DFT results

phonons at Γ and the response to a field (r2SCAN+rVV10) predicts that Bi<sub>4</sub>STe<sub>5</sub> [#166] (temperature: 300, bands: hse06, carriers: electrons, doping: 19) has a relative permittivity ε<sub>r</sub> (static, AMSET input) of 69.4 and an effective polar optical phonon energy of 19 meV. r2SCAN+rVV10 and r2SCAN predicts that zinc indium telluride (ZnIn<sub>2</sub>Te<sub>4</sub>) [#111] (remark: signs depend on the cell's orientation) has a piezoelectric strain tensor component d<sub>14</sub> of 5.7 pC/N and a piezoelectric strain tensor component d<sub>36</sub> of 7.0 pC/N. r2SCAN meta-GGA predicts that the AlGaAs<sub>2</sub>(001)–V<sub>3</sub>Si interface has a γ<sub>int</sub> of 0.63 J m⁻². r2SCAN meta-GGA predicts that ScSnV [#129] has a Fermi-level DOS including spin-orbit effects of 0.84 per eV per atom. r2SCAN meta-GGA gives CdMg<sub>2</sub>S<sub>2</sub>Se [#44] (remark: doubtful) a reciprocal of the direction-averaged inverse hole effective mass of 0.867 m_e. r2SCAN with HSE06 band edges predicts that Dy on Tl's site in Li5TlO4 [P42/nmc] has a ZPL position for electron capture by a center of charge +1 of 2.42 eV, a relaxation energy E<sub>rel</sub> (electron capture, initial charge +1) of 1.14 eV, a mean phonon energy E<sub>ph</sub> for capture of an electron by the +1 charge state of 50 meV, a lower-bound Huang-Rhys factor for capture of an electron by the defect with charge +1 of 22.7, a classical ΔE<sub>b</sub> for nonradiative electron capture at charge +1 of 0.36 eV and a peak photon energy emitted if electron capture by the +1 charge state is radiative of 1.28 eV. r2SCAN meta-GGA predicts that O<sub>11</sub>SrTa<sub>4</sub> [#182] has an effective mass of holes in the a–b plane of 3.1 m_e and a hole eff. mass (c direction) of 8.7 m_e. r2SCAN meta-GGA predicts that CuAuAl2O4 [P-6m2] has a NN Cu–O separation of 1.86 Å, a NN Al–O separation of 1.91 Å and a NN Au–O separation of 2.12 Å. r2SCAN meta-GGA predicts that LaPtSn [#187] has a lowest optical phonon frequency at Γ (imaginary shown as negative) of 74.78 1/cm. LDA (VWN) gives IrPtRh<sub>6</sub> [#123] a calculated VBM–CBM gap of 0.00 eV. r2SCAN+U predicts that AlV2F9 [P-3m1] has a compression modulus of 120 GPa. r2SCAN+SOC gives conduction electrons in barium zirconium borate (BaZr(BO<sub>3</sub>)<sub>2</sub>) [#167] a Seebeck coefficient (1e+18 cm⁻³ doping, 300 K) of -557 μV/K, a Seebeck coefficient (1e+19 cm⁻³ doping, 300 K) of -360 μV/K, a Seebeck coefficient (1e+20 cm⁻³ doping, 300 K) of -174 μV/K and a Seebeck coefficient (1e+21 cm⁻³ doping, 300 K) of -50 μV/K.